Calculated properties

formula & space group & functional & cell volume V (Z = 1) [Å³] \\
\hline
SrMg2Pb & P4/mmm & DFT (PBEsol) & 118.2 \\